First-principles data

| Formula | Space group | System | Method | Remark | Result |
|---|---|---|---|---|---|
| tetragonal Ni$_4$IrPt$_5$ | P4/mmm | - | r²SCAN | - | L* value 87; a* value 0.00; CIELAB b* 3; chroma C* 3 |
| Ca4MgSi2N6 | Fddd | Mg vacancy | r²SCAN with HSE06 band edges | - | PL FWHM (300 K, electron capture, initial charge -1) 0.41 eV |
| Cs2ZnTe2 | Ibam | - | r²SCAN | - | V/N 43.4 A^3/atom |
| rhombohedral Au$_2$SbTe | R-3m | (11-20) surface plane, slab thickness = 6.1 Å | r²SCAN | - | DOS within ~0.2 eV of E$_F$ 0.434 states/eV per atom |
| monoclinic Mg$_4$SnBi | C2/m | - | r²SCAN | - | mean atoms-in-molecules (AIM) basin volume for Mg 9.6 Å³; mean atoms-in-molecules (AIM) basin volume for Sn 63.2 Å³; mean atoms-in-molecules (AIM) basin volume for Bi 62.7 Å³ |
| sinoite (Si$_2$N$_2$O) | - | (H$_{\mathrm{i}}$–Al$_{\mathrm{Si}}$) defect complex | HSE06 | - | binding energy for Fermi level at the valence band maximum (energy cost of separating the pair) 0.44 eV; binding energy for Fermi level in the middle of the gap (energy cost of separating the pair) 1.24 eV; binding energy for Fermi level at the conduction band minimum (energy cost of separating the pair) -0.63 eV; binding energy for neutral pair from neutral constituents (energy cost of separating the pair) 4.87 eV |
| ScGaAl2 | P4/mmm | - | r²SCAN | - | 3d-projected local density of states at the Fermi level per eV per scandium atom 0.52; 4s-projected local density of states at the Fermi level per eV per gallium atom 0.037; 4p-projected local density of states at the Fermi level per eV per gallium atom 0.17; 3p-projected local density of states at the Fermi level per eV per aluminum atom 0.17 |
| tetragonal Ag$_3$TlGa$_2$Se$_6$ | I-4 | - | LDA | doubtful: it includes the strain energy of another functional's geometry | formation energy from the elements -0.30 eV atom⁻¹ |
| orthorhombic ordered Sr$_{0.5}$Ca$_{0.5}$Au$_2$ | Immm | - | r²SCAN | - | ε$_2$^inter(3 eV) 7.4; ε$_2$^inter(5 eV) 4.7 |
| tetragonal AgCuZnSnTe$_4$ | I-4 | - | the study of doping limits (r²SCAN+rVV10, against HSE06's band edges) | - | n-type doping limit below the CBM 0.19 eV; p-type doping limit above the VBM -0.12 eV |
| monoclinic YBiO$_4$ | P2$_1$/c | hole carriers | r²SCAN with spin–orbit coupling | The undoped crystal's own electrons and holes change the coefficient by 10 μV/K or more up to 10¹⁸ per cm³ at 900 K, and the second set's often at heavier doping and lower temperature too. Those values hang on the gap, and on giving electrons and holes the same relaxation time. r2SCAN usually makes a gap too narrow. HSE06 gives these bands a gap of 2.29 eV; The holes are so heavy that they may hop rather than move in bands, which the calculation assumes | Seebeck coefficient S at T = 600 K and doping concentration 1e+18 cm⁻³ 798 uV/K; Seebeck coefficient S at T = 600 K and doping concentration 1e+19 cm⁻³ 600 uV/K; Seebeck coefficient S at T = 600 K and doping concentration 1e+20 cm⁻³ 402 uV/K; Seebeck coefficient S at T = 600 K and doping concentration 1e+21 cm⁻³ 207 uV/K |
| tetragonal Cs$_2$AgAuCl$_6$ | I4/mmm | - | r²SCAN+rVV10 | - | 298 K rms displacement ⟨u_c²⟩^(1/2) of chlorine atoms 0.170 Å; 298 K rms displacement ⟨u_⊥c²⟩^(1/2) of chlorine atoms 0.156 Å |
| monoclinic BiMgVO$_5$ | P2$_1$/c | - | r²SCAN | - | strongest IR peak position 783 cm-1; intensity of the strongest IR band 872 km/mol; total infrared absorption intensity 7211 km/mol; highest longitudinal-optic (LO) polar mode frequency 927 cm-1 |
| NaCa3MgFeSi4O14 (100) | #1 | - | r²SCAN+U | may be polar | specific surface energy 1.06 J/m^2 |
| YRh3B2 | P6/mmm | - | r²SCAN | - | root-mean-square displacement of Y along one axis at 298 K 0.086 Å; root-mean-square displacement of Rh along one axis at 298 K 0.074 Å; root-mean-square displacement of B along one axis at 298 K 0.087 Å |
| YHgIn2 | P4/mmm | - | r²SCAN | - | ε′(633 nm) -20; ε$_2$ at 633 nm 24 |